Li2CdPbO4 (P2/m, monoclinic) / SevenNet-l3i5 (machine-learned potential) / unit cell volume (8 atoms): 97.50 Å³